Simulation summary

## β-LiAl in Fd3̄m, neutral Liᵢ center, Al-rich case, periodic cell with 32 atoms
optB88-vdW results
remark: doubtful: it includes the strain energy of another functional's geometry
formation enthalpy: 2.47 eV

## Li₂Tm₂Ag₄Zn in C2/m
a learned potential, at 300 K with vibrations, on a structure that the potential relaxed and DFT didn't results
MLIP atomic volume at 300 K with phonon contributions: 18.73 Å³/atom

## BaAuBi in P6₃/mmc
DFT (r2SCAN) results
magnetic moment per atom: 0.00 μ_B/atom

## Ti₃VSn₂ in P6̄m2, double counting: fixed, kelvin: 600
PBEsol+DMFT at 600 K with a fixed double counting, paramagnetic results
paramagnetic DMFT band gap: 0.0 eV
m*/m_band (DMFT): 1.8
DMFT electronic specific heat coefficient per formula unit: 33.1 mJ/(mol K²)
maximum single-axis long-lived local moment of the paramagnetic phase from DMFT: 1.3 μ_B
largest DMFT instantaneous on-site magnetic moment (z component): 2.37 μ_B